Calculated properties

## Gd3TaO7 (Cmcm)
DFT (r2SCAN) results
volume of the conventional unit cell: 595.3 Å³
number of atoms in the cell: 44
volume per atom: 13.53 Å³

## UNiGa5 (P4/mmm)
PET-OMat-S (machine-learned potential) results
remark: not the ground state
volume of the conventional unit cell: 122.6 Å³
number of atoms in the cell: 7
volume per atom: 17.52 Å³

## ZrAuAl (Pnma)
DFT (r2SCAN) results
volume of the conventional unit cell: 221.6 Å³
number of formula units Z: 4
volume per atom: 18.47 Å³

## BaRh (Cmcm)
DFT (r2SCAN) results
volume of the conventional unit cell: 243.4 Å³
number of atoms in the cell: 8
volume per atom: 30.43 Å³

## Zn3Mg (P6_3/mmc)
PET-OMat-S (machine-learned potential) results
volume of the conventional unit cell: 130.0 Å³
number of atoms in the cell: 8

## La2TiFeO6 (P4/mmm)
PET-OMat-S (machine-learned potential) results
volume of the conventional unit cell: 122.1 Å³
number of formula units Z: 1

## Ca2Zn2Ga3 (C2/m)
DFT (r2SCAN) results
volume of the conventional unit cell: 282.0 Å³
number of atoms in the cell: 14

## Fe5Ni5Cu2 (C2/m)
DFT (r2SCAN) results
volume of the conventional unit cell (24 atoms): 270.2 Å³

## Tl2GdInTe4 (I-42m)
r²SCAN+rVV10 results
volume of the conventional unit cell: 530.7 Å³
number of atoms in the cell: 16

## Zr5Co (P4/mmm)
r²SCAN+rVV10 results
volume of the conventional unit cell (6 atoms): 122.9 Å³

## spinel cobalt ferrite
r²SCAN+U results
volume of the conventional unit cell: 604.2 Å³
number of atoms in the cell: 56

## AgGa5Se8 (P1)
r²SCAN+rVV10 results
volume of the conventional unit cell (Z = 1): 341.9 Å³

## Y2Ni2S (R-3m)
DFT (PBEsol) results
volume of the conventional unit cell (hexagonal axes): 279.1 Å³
number of formula units Z: 3
volume per atom: 18.61 Å³

## Sc2VMoC4 (R-3m)
DFT (r2SCAN) results
volume of the conventional unit cell (hexagonal axes, 48 atoms): 521.3 Å³

## ScYAlN3 (I4mm)
DFT (PBEsol) results
volume of the conventional unit cell (Z = 2): 139.8 Å³
volume per atom: 11.65 Å³

## beta-magnesium hydride (Pa-3)
DFT (PBEsol) results
volume of the conventional unit cell: 109.4 Å³
number of atoms in the cell: 12